compound; symmetry; method; result
Br1 Cl1 S2 Y2; Pmm2, #25; r2SCAN+rVV10; "hole effective mass along [010] 0.25 mₑ; hole effective mass along the a axis 1.1 mₑ"
Cd1 O4 Pb1 Sr1; P2/m, #10; r²SCAN; "effective mass of holes at an angle of 2° to [101] 1.9 mₑ; effective mass of holes at an angle of 28° to [101̄] 7.5 mₑ; hole effective mass along [010] 8.5 mₑ"
H6 In1 Li3; P2₁/c, #14; r²SCAN; "m_h* (14° from c) 1.4 mₑ; hole effective mass along [010] 2.7 mₑ; effective mass of holes at 14° to the bc-plane normal 3.0 mₑ"
Cl6 Li3 Mn1; P2₁/c, #14; r2SCAN+U; "hole effective mass at 8 degrees from the direction perpendicular to the ab plane 2.7 mₑ; hole effective mass along [010] 38 mₑ"
Ba1 Cl8 Pa1 Tl2; Pmmm, #47; r2SCAN+rVV10; hole effective mass along the a axis 16 mₑ
C9H13NO4; P21; r2SCAN+rVV10; "hole effective mass along [010] 14 mₑ; hole effective mass along the a axis 18 mₑ"
Bi1 O2 S1 Y1; P3m1, #156; r²SCAN; "in-plane (ab) hole effective mass 1.5 mₑ; hole effective mass along c 0.35 mₑ"
alpha-rubidium telluride; -; r2SCAN+rVV10; "hole effective mass along [010] 3.3 mₑ; hole effective mass along the a axis 5.4 mₑ; hole effective mass along c 7.3 mₑ"
Ba1 Fe2 Nb2 O9; Fmm2, #42; r2SCAN+U; "hole effective mass along the a axis 1.9 mₑ; hole effective mass along c 2.0 mₑ"
Cu3 F2 O6 Se2; C2/m, #12; r2SCAN+rVV10; "hole effective mass along [010] 6.6 mₑ; hole effective mass at 9 degrees from the direction perpendicular to the ab plane 12 mₑ; hole eff. mass (9° from a) 34 mₑ"
Cl1 Cs1 Li2 Te1; I4mm, #107; r2SCAN+rVV10; "in-plane (ab) hole effective mass 0.83 mₑ; hole effective mass along c 43 mₑ"
AgNpBr6; C2/m; r2SCAN+rVV10; "effective mass of holes at an angle of 4° to [101] 0.88 mₑ; hole effective mass along [010] 2.4 mₑ; effective mass of holes at an angle of 4° to [101̄] 4.8 mₑ"
ferrous sulfate; Pnma, #62; r2SCAN+U; hole effective mass along c 45 mₑ
C₉H₁₄N₂O₂; P1̄, #2; r2SCAN+rVV10; "m_h* (2° from c) 2.1 mₑ; effective mass of holes at 4° to the bc-plane normal 14 mₑ"
CuCd2Cl6; C2/m; r2SCAN+rVV10; "hole effective mass along [010] 0.74 mₑ; hole effective mass along the a axis 3.0 mₑ"
C14H14Cl2N2O4; P-1; r2SCAN+rVV10; "hole eff. mass (4° from a) 1.1 mₑ; hole effective mass along [010] 6.0 mₑ"
La2 Rb3 S6 Sm1; C2/m, #12; r2SCAN+rVV10; "hole effective mass along the a axis 0.97 mₑ; hole effective mass along [010] 0.98 mₑ; effective mass of holes along c* 4.1 mₑ"
Cr1 Ga3; P4₂/mnm, #136; r²SCAN; "in-plane (ab) hole effective mass 0.60 mₑ; hole effective mass along c 1.2 mₑ"
vanadium borate; P2₁/m, #11; r2SCAN+U; "hole eff. mass (7° from a) 4.5 mₑ; hole effective mass along [010] 6.3 mₑ; hole effective mass at 7 degrees from the direction perpendicular to the ab plane 20 mₑ"
alpha-VTeO₄; -; r2SCAN+U+rVV10; "hole effective mass at 4 degrees from the direction perpendicular to the ab plane 2.5 mₑ; hole effective mass along [010] 12 mₑ; hole eff. mass (4° from a) 22 mₑ"